When Zr₃GeO₈ (space group I4̄2m) is calculated with r2SCANh, the unit cell volume (24 atoms) is 261.8 Å³. We ran r2SCAN-L on KBaSb (space group F-43m) and found that its unit cell volume is 552.0 Å³ and its number of atoms in the cell is 12. When Sn₄Ge₉C₃ (space group P3m1) is calculated with PET-OMAD-S (machine-learned potential), the unit cell volume is 333.0 Å³, the number of formula units Z is 1 and the volume per atom is 20.81 Å³. When stibnite antimony(III) sulfide (space group Pnma) is calculated with r2SCAN+D3(BJ), the unit cell volume (20 atoms) is 489.4 Å³. When Cu₂BaP₄ (space group I4/mmm) is calculated with PBEsol, the unit cell volume (Z = 2) is 258.6 Å³. We ran PET-OMATPES (a learned potential that was trained on r2SCAN), at its own relaxed structure and not DFT's on ferberite (iron(II) tungstate) (space group P2/c) and found that its unit cell volume is 129.7 Å³, its number of atoms in the cell is 12 and its volume per atom is 10.81 Å³. We ran r2SCAN on Ga₄Fe₃Sc₂ (space group Fmmm) and found that its unit cell volume is 552.6 Å³ and its number of atoms in the cell is 36. When β-aluminium titanate (space group Cmcm) is calculated with PET-MAD-S 1.6 (machine-learned potential), the unit cell volume (Z = 4) is 324.5 Å³. We ran optB86b-vdW on AuHgF₅ (space group P1̄) and found that its unit cell volume (7 atoms) is 108.7 Å³ and its volume per atom is 15.53 Å³. When hafnium orthosilicate (space group P2₁/c) is calculated with r2SCAN, the unit cell volume is 118.8 Å³ and the number of formula units Z is 2. When AlGa₂InO₆ (space group R3̄) is calculated with r2SCAN, the unit cell volume (hexagonal axes, 30 atoms) is 314.7 Å³ and the volume per atom is 10.49 Å³. We ran r2SCAN on AlPd₅Y₃ (space group Imma) and found that its unit cell volume is 695.2 Å³ and its number of formula units Z is 4. When K₂CsBr₃ (space group Immm) is calculated with MACE-MPA-0 (machine-learned potential), the unit cell volume is 503.6 Å³ and the number of atoms in the cell is 12. When Na2W3Mo3Se6 (space group P-6) is calculated with r2SCAN, the unit cell volume is 301.3 Å³ and the number of formula units Z is 1. When perite (BiPbO₂Cl) is calculated with r2SCAN, the unit cell volume is 395.6 Å³, the number of formula units Z is 4 and the volume per atom is 19.78 Å³. When AcMnKCl₆ (space group P3̄1c) is calculated with r2SCAN+U+rVV10, the unit cell volume is 555.1 Å³ and the number of atoms in the cell is 18. We ran PBEsol on SnPtS4 (space group I41md) and found that its unit cell volume is 494.5 Å³ and its number of formula units Z is 4. When MgCaSe₂ (space group R3̄m) is calculated with AM05, the unit cell volume (hexagonal axes) is 276.9 Å³ and the number of formula units Z is 3. When HfZnO₃ (space group P2₁) is calculated with r2SCAN, the unit cell volume is 928.0 Å³ and the number of formula units Z is 16. When rock-salt NaCl is calculated with PET-OMAD-S (machine-learned potential), the unit cell volume (Z = 4) is 176.6 Å³. When Cu₂AgGeSe₄ (space group I4̄2m) is calculated with r2SCAN, the unit cell volume is 359.7 Å³ and the number of formula units Z is 2. We ran vdW-DF3-opt2 on AuAgS₂ (space group C2/m) and found that its unit cell volume is 161.6 Å³ and its number of formula units Z is 2. When ScCdKTe₃ (space group Cmcm) is calculated with r2SCAN, the unit cell volume (24 atoms) is 792.7 Å³ and the volume per atom is 33.03 Å³. When AlPt₃Mn (space group C2/c) is calculated with r2SCAN, the unit cell volume (20 atoms) is 294.8 Å³. When CdMnS2 (space group Pmm2) is calculated with r2SCAN+rVV10 (remark: not the ground state), the unit cell volume is 281.2 Å³, the number of formula units Z is 3 and the volume per atom is 23.43 Å³. When BaNbBiO6 (space group P312) is calculated with r2SCAN0+SOC, the unit cell volume is 146.5 Å³ and the number of formula units Z is 1. When GaV₄GeC₂ (space group P6̄m2) is calculated with LDA, the unit cell volume (Z = 1) is 90.43 Å³ and the volume per atom is 11.30 Å³. We ran r2SCAN+rVV10 on Y₃Te₄ (space group C2/m) and found that its unit cell volume (14 atoms) is 454.0 Å³. When alpha-quartz silicon dioxide (space group P3₂21) is calculated with PBEsol, the unit cell volume is 115.0 Å³ and the number of formula units Z is 3. We ran r2SCAN on GaMgF₃ (space group R3m) and found that its unit cell volume (hexagonal axes) is 192.2 Å³ and its number of formula units Z is 3. When ScGeSe₂I (space group I4̄m2) is calculated with r2SCAN, the unit cell volume is 304.0 Å³, the number of atoms in the cell is 10 and the volume per atom is 30.40 Å³. We ran r2SCAN on Ga₂ZnAu₂Sr (space group P3̄m1) and found that its unit cell volume (Z = 1) is 124.3 Å³.